Simulation summary

Compound, Space group, Functional, Real part of the dielectric function at 633 nm, Imaginary permittivity ε″ at 633 nm
Sr2CaLaS4, P2/m, r2SCAN+rVV10, 2.1, 0.93